Compound & Space group & System & Functional & Result \\
\hline
Ca6SnO8 & Fm-3m & - & DFT-r2SCAN & constant-volume specific heat capacity at 298 K 0.629 J/g·K \\
β-Ga2O3 & C2/m & C on O's site next to interstitial H & DFT-r2SCAN & metastable E(4+/3+) - E_VBM 0.31 eV; metastable E(3+/2+) - E_VBM 1.64 eV; metastable E(2+/+) - E_VBM 1.09 eV; metastable E(+/0) - E_VBM 1.64 eV; metastable E(0/-) - E_VBM 1.72 eV \\
Y2TiN2 & R-3m, No. 166 & - & DFT-r2SCAN & density 5.35 g/cm³; ΔE vs. competing phases 241 meV/atom; energy of cohesion 5.87 eV atom⁻¹; N(E_F) 0.24 per eV per atom \\
Mo3InO9 & P6mm, No. 183 & uniaxial [0001] strain of +3.6%, laterally clamped & DFT-HSE06 & net magnetic moment μ 0.1 μB/atom \\
SrY2Ir9 & R-3m, No. 166 & - & DFT-r2SCAN & D(E_F) with spin-orbit interaction 0.92 per eV per atom \\
Cs2In2Bi2O & C2/m, No. 12 & - & r2SCAN+rVV10 & formation enthalpy -0.8 eV atom⁻¹ \\
LaYCo4 & Pmmm, No. 47 & - & DFT-r2SCAN & single-crystal elastic constant C44 37.8 GPa; single-crystal elastic constant C55 37.8 GPa; single-crystal elastic constant C66 38.4 GPa \\
CaAu11Ga & C2/m, No. 12 & - & DFT-r2SCAN & Re ε_r at 633 nm wavelength -13; dielectric loss factor ε″ at 633 nm wavelength 12 \\